Computed values

| crystal | symmetry | system | method | remark | surface formation energy [J/m²] |
|---|---|---|---|---|---|
| PrAsO4 | I41/a | (001) surface, 5.7 Å film | PBEsol+U | doubtful: it includes the strain energy of another functional's geometry | -0.1 |
| ZrTi5C6 | C2/m | (010) surface, 13.9 Å film | r2SCAN+SOC | doubtful: it includes the strain energy of another functional's geometry | 3.8 |
| LiO2 (0001) surface | No. 166 | - | r²SCAN | - | 0.5 |
| HgZnO2 (01-12) surface | No. 166 | - | r²SCAN | - | 0.4 |
| TaOI2Br (20-1) surface | No. 12 | - | r2SCAN+rVV10 | - | 0.1 |
| K2Ba9Sn3O4 (021) surface | No. 65 | - | r2SCAN+rVV10 | - | 0.6 |
| Nb3Ni3Ga2 (110) surface | No. 63 | spin polarisation off | r²SCAN | - | 2.3 |
| LaAgAl2 (110) surface | No. 63 | - | r²SCAN | - | 1.2 |
| TiNiGe (01-11) surface | No. 156 | spin polarisation off | r²SCAN | - | 2.3 |
| cubic Laves phase ScFe2 (110) surface | - | - | r²SCAN | - | 2.1 |
| Gd2Fe3Ni7 (001) surface | No. 10 | - | r²SCAN | - | 1.9 |
| WPt3 (100) surface | No. 59 | d_slab = 6.8 Å | MS-PBEl | doubtful: it includes the strain energy of another functional's geometry | 2.1 |
| K3Er2RhS6 (001) surface | No. 12 | - | r²SCAN | - | 0.6 |
| Zr3Mn4Si4 (001) surface | No. 71 | - | r²SCAN | - | 2.1 |
| Co5NiGa6 (010) surface | No. 65 | d_slab = 12.0 Å | PBEsol | - | 1.5 |
| LuFe2Co (11-20) surface | No. 166 | - | r²SCAN | - | 2.0 |
| orthorhombic MgGeN2 (210) surface | No. 33 | - | r²SCAN | may be polar | 2.0 |
| Sc3Si5 (21-31) surface | No. 189 | - | r²SCAN | - | 1.2 |
| P4S5 | P21/m | (10-1) surface | r2SCAN+rVV10 | - | 0.2 |
| MnFeAl4N6 (0001) surface | No. 160 | - | PBEsol | - | 1.6 |
| Mg2PtSi (0001) surface | No. 194 | Mg termination above PtSi | r²SCAN | - | 0.9 |
| Heusler ThAu2In (110) surface | - | - | r²SCAN | - | 1.0 |
| Zr2N (201) surface | No. 136 | - | PBEsol | - | 2.4 |
| Ca4Bi2O9 (0001) surface | No. 165 | - | r²SCAN | - | 0.9 |